Computed values

r2SCAN+rVV10 run on tetragonal C12H16AgClN4O6 (space group P-421c) finished: average atomic basin volume of silver from Bader analysis = 19.7 Å^3, average atomic basin volume of carbon from Bader analysis = 8.6 Å^3, average atomic basin volume of oxygen from Bader analysis = 16.9 Å^3, average atomic basin volume of nitrogen from Bader analysis = 20.0 Å^3, average atomic basin volume of hydrogen from Bader analysis = 6.1 Å^3, average atomic basin volume of chlorine from Bader analysis = 5.6 Å^3
PBEsol+D3(BJ) run on tetragonal CuInSiTe4 (space group I-4) finished: K0 = 39 GPa
MACE-MPA-0 (machine-learned potential) run on Zr4GeSi (space group I422), -3% biaxial strain in the (100) plane finished: min. optical phonon freq. at Γ (imag. as negative) = 110.2 cm-1
r2SCAN+rVV10 run on triclinic BiGeNbSe6 (space group P-1) finished: ρ_calc = 5.90 g/cm³, energy relative to competing phases = 18 meV per atom, E_coh = 3.84 eV atom⁻¹, electronic density of states at the Fermi level N(EF) = 0.06 per eV per atom
r2SCAN+rVV10 run on monoclinic Cs2Ag2UTe4 (space group C2/m) finished: theoretical min. direct gap = 0.66 eV, theoretical band gap including spin-orbit coupling = 0.00 eV
HSE06 hybrid DFT run on monoclinic MnPdBr6 (space group C2/m) finished: magnitude of the largest Mn magnetic moment within atomic spheres = 4.45 μ_B
r2SCAN+rVV10 with HSE06 band edges run on MgF2(110)/SnO2(100) heterointerface finished: barrier height for holes going from the film to the substrate = -1.87 eV, barrier height for electrons going from the substrate to the film = 4.90 eV
r2SCAN meta-GGA run on trigonal In2AlF9 (space group P321) (remark: signs depend on the cell's orientation) finished: EO coefficient r41 = 0.27 pm/V, EO coefficient r11 = 0.17 pm/V
r2SCAN+U run on rhombohedral ordered W0.5Mo0.5F3 (space group R-3) finished: main component Vzz of the EFG tensor at W = -3.78 ×10²¹ V/m², (Vxx − Vyy)/Vzz at the W site = 0.00, main component Vzz of the EFG tensor at Mo = -1.24 ×10²¹ V/m², (Vxx − Vyy)/Vzz at the Mo site = 0.00, size of the Mo NMR quadrupolar coupling CQ = 0.659 MHz, highest Mo NQR frequency = 0.198 MHz
r2SCAN meta-GGA run on monoclinic La8Zn2Si (space group C2/m) (remark: metallic, and in good metals electrons carry most of the heat) finished: B/G = 2.75, longitudinal acoustic velocity = 2.88 km/s, transverse wave speed cT = 1.42 km/s, average elastic wave velocity vm = 1.60 km/s, ΘD = 152 K, lower limit of lattice thermal conductivity = 0.32 W m-1 K-1
HISS run on tetragonal Hf2SnSb3 (space group P-4m2), +0.75% equibiaxial strain in (100) finished: mean density of states in a window of roughly ±0.2 eV centred on EF = 0.318 states/eV per atom, energy difference ΔE with respect to the unstrained lattice = 1.469 meV per atom, mean in-plane stress σ∥ (positive = tensile) = 1.248 GPa
the study of a defect in DD-RSH-CAM (with r2SCAN+rVV10's lattice and size correction) run on InSiTe3 (space group P-31m), interstitial Te finished: donor level below the CBM (DD-RSH-CAM) = 0.30 eV, DD-RSH-CAM depth of the defect's deepest level from the nearer band edge = 0.49 eV